DFT results

- CsTlBaTe3 [Cmcm]: DFT (r2SCAN) unit cell volume (24 atoms) 1106 Å³
- Ti3Pb [P63/mmc]: optB88-vdW unit cell volume (Z = 2) 149.1 Å³, volume per atom 18.64 Å³
- Zr8Cu2GaPd [P422]: DFT (r2SCAN) unit cell volume 235.9 Å³, number of formula units Z 1
- Zn4SSe3 [P3m1]: optB86b-vdW unit cell volume 177.9 Å³, number of formula units Z 1, volume per atom 22.23 Å³